Compound; Symmetry; Method; Result
Fe2AuAl; I4/mmm; r²SCAN; "mean Bader basin volume (Fe) 12.5 Å³; mean Bader basin volume (Au) 22.9 Å³; mean Bader basin volume (Al) 7.4 Å³"
BaAuAl3; Cmcm, orthorhombic; r²SCAN; "mean Bader basin volume (Ba) 25.6 Å³; mean Bader basin volume (Au) 35.0 Å³; mean Bader basin volume (Al) 17.9 Å³"
C4H7NO2S; P212121; r2SCAN+rVV10; "mean Bader basin volume (C) 7.4 Å³; mean Bader basin volume (H) 4.8 Å³; mean Bader basin volume (O) 17.0 Å³; mean Bader basin volume (N) 10.3 Å³; mean Bader basin volume (S) 25.3 Å³"
LiAc3V2O9; C2, monoclinic; r2SCAN+U; "mean Bader basin volume (Li) 2.7 Å³; mean Bader basin volume (Ac) 19.8 Å³; mean Bader basin volume (V) 6.6 Å³; mean Bader basin volume (O) 12.0 Å³"
HoFeSi; P4/nmm, tetragonal; r²SCAN; "mean Bader basin volume (Ho) 17.2 Å³; mean Bader basin volume (Fe) 13.5 Å³; mean Bader basin volume (Si) 23.4 Å³"
ordered Hf2.5Zr2.5Sb3; Amm2, orthorhombic; r²SCAN; "mean Bader basin volume (Hf) 17.0 Å³; mean Bader basin volume (Zr) 18.9 Å³; mean Bader basin volume (Sb) 29.1 Å³"
Cs3FeO4; Imm2, orthorhombic; r2SCAN+U; "mean Bader basin volume (Cs) 35.2 Å³; mean Bader basin volume (Fe) 8.7 Å³; mean Bader basin volume (O) 18.1 Å³"
ordered YTe0.75Se0.25; Cmmm, orthorhombic; r2SCAN+rVV10; "mean Bader basin volume (Y) 17.1 Å³; mean Bader basin volume (Te) 40.3 Å³; mean Bader basin volume (Se) 32.4 Å³"
La2RhIrGe2; Pmc2_1, orthorhombic; r²SCAN; "mean Bader basin volume (La) 20.9 Å³; mean Bader basin volume (Rh) 21.6 Å³; mean Bader basin volume (Ir) 24.1 Å³; mean Bader basin volume (Ge) 18.5 Å³"
ordered SrGa1.5Al2.5; Ibam, orthorhombic; r²SCAN; "mean Bader basin volume (Sr) 19.4 Å³; mean Bader basin volume (Ga) 30.0 Å³; mean Bader basin volume (Al) 17.1 Å³"
Sc4MgPd5; P4/mmm, tetragonal; r²SCAN; "mean Bader basin volume (Sc) 10.8 Å³; mean Bader basin volume (Mg) 5.8 Å³; mean Bader basin volume (Pd) 25.1 Å³"
EuGdSe2; R-3m; r2SCAN+rVV10; "mean Bader basin volume (Eu) 20.1 Å³; mean Bader basin volume (Gd) 18.4 Å³; mean Bader basin volume (Se) 32.4 Å³"